First-principles data

Formula	Space group	Functional	Mean atomic volume of the structure optimised with a machine-learned potential and not with DFT [Å3/atom]	Energy of formation ΔE_f from a machine-learned interatomic potential at the geometry optimized with that potential rather than DFT [eV/atom]	Energy relative to competing phases from a machine-learning potential, on a geometry optimized with the potential but not with DFT [meV per atom]
VPdCuP2	Pccm	a learned potential, on a structure that the potential relaxed and DFT didn't	17.12	-0.282	260